Calculated properties

Pb4HgSe2Te3 (I4mm); PET-OMat-S (machine-learned potential); volume of the conventional unit cell: 653.4 Å³; number of formula units Z: 2; volume per atom: 32.67 Å³
Tm3Cu4Ga4 (Immm); r²SCAN; volume of the conventional unit cell: 379.5 Å³; number of formula units Z: 2
MgMnFeO4 (P4_122); r2SCAN+U; volume of the conventional unit cell (Z = 4): 303.5 Å³
Hf5Te (C2/m); r²SCAN; volume of the conventional unit cell (12 atoms): 265.9 Å³; volume per atom: 22.16 Å³